DFT results

bcc cobalt by LDA => cell volume V 20.58 Å³, number of atoms in the cell 2
Ni2PtAu9 (C2/m) by PBEsol => cell volume V 380.2 Å³, number of atoms in the cell 24
Ga3Al2Sb5 (R3m, no. 160) by PET-OMat-S (machine-learned potential) => cell volume V (hexagonal axes) 903.1 Å³, number of formula units Z 3
Ca2RuIrGe2 (Ibam) by r2SCAN => cell volume V (Z = 4) 490.1 Å³, volume per atom 20.42 Å³
ThZnAsN (R-3m, no. 166) by r2SCAN => cell volume V (hexagonal axes) 459.8 Å³, number of formula units Z 6
ScInN2 (P3m1, no. 156) by r2SCAN => cell volume V (4 atoms) 59.72 Å³
DyB3O6 (dysprosium metaborate) (C2/c, no. 15) by r2SCAN+rVV10 => cell volume V (Z = 8) 791.2 Å³, volume per atom 9.890 Å³
zinc-blende beryllium selenide (F-43m, no. 216) by PBEsol => cell volume V (Z = 4) 135.6 Å³, volume per atom 16.95 Å³
Mg2La3Pt2AuIn (Amm2, no. 38) by PBEsol => cell volume V (18 atoms) 419.9 Å³
Li5Ca4MgSiPN8 (Pm) by PBE0 => cell volume V 224.0 Å³, number of atoms in the cell 20, volume per atom 11.20 Å³
MgAuAgIn (F-43m, no. 216) by SCAN => cell volume V (16 atoms) 290.9 Å³, volume per atom 18.18 Å³
Fe2As3O10 (P2_1/m, no. 11) by PBE+U => cell volume V (30 atoms) 410.1 Å³
Ta5Mo (P4/mmm, no. 123) by PBEsol => cell volume V 103.2 Å³, number of atoms in the cell 6
cinnabar cadmium telluride by LDA => cell volume V 173.7 Å³, number of atoms in the cell 6, volume per atom 28.95 Å³
Ba6TeSe4 (Cmcm, no. 63) by r2SCAN+rVV10 => cell volume V (44 atoms) 1709 Å³
Co3Pd2Ge3 (P3m1, no. 156) by MACE-MPA-0 (machine-learned potential) => cell volume V (Z = 1) 109.5 Å³, volume per atom 13.69 Å³